First-principles data

r2SCAN meta-GGA predicts that LuPt2Si2 in P4/nmm, #129 has a C_abs/V of a small sphere in water (400–700 nm) of 20 μm²/μm³ and a C_abs/V of a small sphere in water (700–1350 nm) of 8.1 μm²/μm³.
r2SCAN meta-GGA predicts that Au2PdIn in F-43m has a C_abs/V of a small sphere in water (400–700 nm) of 32 μm²/μm³ and a C_abs/V of a small sphere in water (700–1350 nm) of 0.88 μm²/μm³.
r2SCAN+rVV10 gives BaZnP in C2/m, #12 a C_abs/V of a small sphere in water (400–700 nm) of 8.9 μm²/μm³ and a C_abs/V of a small sphere in water (700–1350 nm) of 3.2 μm²/μm³.
r2SCAN meta-GGA predicts that ScZrCSe in P-3m1, #164 has a C_abs/V of a small sphere in water (400–700 nm) of 14 μm²/μm³ and a C_abs/V of a small sphere in water (700–1350 nm) of 8.8 μm²/μm³.
r2SCAN meta-GGA predicts that La3Rh9B2As in P-3m1 has a C_abs/V of a small sphere in water (400–700 nm) of 13 μm²/μm³ and a C_abs/V of a small sphere in water (700–1350 nm) of 3.1 μm²/μm³.
r2SCAN meta-GGA gives Sc5TaC4 in C2/m, #12 a C_abs/V of a small sphere in water (400–700 nm) of 20 μm²/μm³ and a C_abs/V of a small sphere in water (700–1350 nm) of 5.8 μm²/μm³.
r2SCAN meta-GGA predicts that La2InAl2 in P4/mbm, #127 has a C_abs/V of a small sphere in water (400–700 nm) of 15 μm²/μm³ and a C_abs/V of a small sphere in water (700–1350 nm) of 4.1 μm²/μm³.
r2SCAN+rVV10 gives AuSn2Sb in R3m, #160 a C_abs/V of a small sphere in water (400–700 nm) of 9.6 μm²/μm³ and a C_abs/V of a small sphere in water (700–1350 nm) of 2.4 μm²/μm³.
r2SCAN meta-GGA predicts that MnPt3 in P6_3/mmc, #194 has a C_abs/V of a small sphere in water (400–700 nm) of 14 μm²/μm³ and a C_abs/V of a small sphere in water (700–1350 nm) of 4.2 μm²/μm³.
r2SCAN meta-GGA gives YGa3 in P6_3/mmc, #194 a C_abs/V of a small sphere in water (400–700 nm) of 9.4 μm²/μm³ and a C_abs/V of a small sphere in water (700–1350 nm) of 2.9 μm²/μm³.
r2SCAN meta-GGA gives Mg4Zn3Ga in R-3m, #166 a C_abs/V of a small sphere in water (400–700 nm) of 9.5 μm²/μm³ and a C_abs/V of a small sphere in water (700–1350 nm) of 0.84 μm²/μm³.
r2SCAN meta-GGA predicts that Mg3PtAu in Fmmm, #69 has a C_abs/V of a small sphere in water (400–700 nm) of 22 μm²/μm³ and a C_abs/V of a small sphere in water (700–1350 nm) of 4.6 μm²/μm³.